Calculated properties

Within DFT (r2SCAN), the (100) NaAgF2 surface (R-3m, No. 166) (d_slab = 13.6 Å) is found to have a surface formation energy of 0.26 J/m².